Computed values

According to DFT (PBEsol), Bi$_{3}$O$_{4}$I (P4/mmm, no. 123) has a cell volume V of 150.4 Å³ and a number of formula units Z of 1. At the PBE+D3 level, Mg$_{2}$Si (Fm$\bar{3}$m, no. 225) shows a cell volume V (12 atoms) of 247.0 Å³. According to LDA+SOC, NbO (R-3m) has a cell volume V (hexagonal axes) of 62.31 Å³ and a number of atoms in the cell of 6. At the DFT (PBEsol) level, Ge$_{4}$S$_{5}$Se$_{2}$Te (Cm, no. 8) shows a cell volume V of 502.5 Å³ and a number of formula units Z of 2. According to AM05, gamma-Ni has a cell volume V (4 atoms) of 41.19 Å³. At the DFT (PBEsol) level, Na$_{6}$Tl$_{3}$SbAs$_{2}$O$_{12}$ (I222, no. 23) shows a cell volume V of 764.6 Å³ and a number of formula units Z of 2. According to GFN1-xTB (tight binding), Cu$_{2}$ClBr (Amm2, no. 38) (remark: doubtful: it relaxed to a cell whose proportions differ from the given one's by over 8%) has a cell volume V of 151.4 Å³ and a number of formula units Z of 2. According to r2SCAN meta-GGA, Ga$_{3}$InP$_{2}$As$_{2}$ (R3m, no. 160) has a cell volume V (hexagonal axes) of 548.0 Å³, a number of formula units Z of 3 and a volume per atom of 22.83 Å³. At the r2SCAN meta-GGA level, Y6CrSi2S14 (P1) shows a cell volume V of 477.0 Å³, a number of formula units Z of 1 and a volume per atom of 20.74 Å³. According to GFN1-xTB (tight binding), VTi3C4 (Cmmm) has a cell volume V (Z = 2) of 149.5 Å³. According to DFT (PBEsol), RhSr$_{3}$Si (P4/nmm, no. 129) has a cell volume V of 343.5 Å³ and a number of atoms in the cell of 10. At the SevenNet-0+D3(BJ) (machine-learned potential) level, Tl$_{4}$CdP$_{4}$Se (R3m, no. 160) shows a cell volume V (hexagonal axes, 30 atoms) of 841.6 Å³.